Simulation summary

| compound | space group | case | theory | lowest ω_opt(Γ) (< 0 if imaginary) [1/cm] |
|---|---|---|---|---|
| trigonal Pt2S2Te4Zr | P3m1 | at 0.5 GPa | rVV10 | 25.96 |